| Crystal | Symmetry | Method | Result |
|---|---|---|---|
| IrSrGe₂ | Cmcm, #63 | DFT-r2SCAN | Ir–Ge nearest-neighbor distance 2.55 angstrom; Sr–Ir nearest-neighbor distance 3.19 angstrom |
| InNa₃K₂O₄ | Pnnm, #58 | DFT-r2SCAN | In–O nearest-neighbor distance 2.07 angstrom; Na–O nearest-neighbor distance 2.22 angstrom; K–O nearest-neighbor distance 2.78 angstrom |
| AlPt₄Ti₃ | Pmma, #51 | DFT-r2SCAN | Ti–Pt nearest-neighbor distance 2.72 angstrom; Pt–Al nearest-neighbor distance 2.73 angstrom |
| PdFeZr₄ | P4/mcc, #124 | DFT-r2SCAN | shortest Fe–Fe distance 2.70 angstrom; shortest Pd–Pd distance 2.70 angstrom; Zr–Fe nearest-neighbor distance 2.75 angstrom |
| SnGa₇ | Fm3̄m, #225 | DFT-r2SCAN | shortest Ga–Ga distance 3.01 angstrom; Ga–Sn nearest-neighbor distance 3.01 angstrom |
| Ca3Ni8Sn | R3m | DFT-r2SCAN | shortest Ni–Ni distance 2.45 angstrom; Ca–Ni nearest-neighbor distance 2.86 angstrom; Ni–Sn nearest-neighbor distance 2.88 angstrom |
| Cu2Ti3Sb(PO4)6 | R3 | r2SCAN+U | P–O nearest-neighbor distance 1.50 angstrom; Ti–O nearest-neighbor distance 1.90 angstrom; Sb–O nearest-neighbor distance 1.95 angstrom; Cu–O nearest-neighbor distance 2.22 angstrom |
| Y2Zn2Ga3 | Cmcm | DFT-r2SCAN | shortest Ga–Ga distance 2.43 angstrom; Zn–Ga nearest-neighbor distance 2.49 angstrom; Y–Ga nearest-neighbor distance 3.05 angstrom |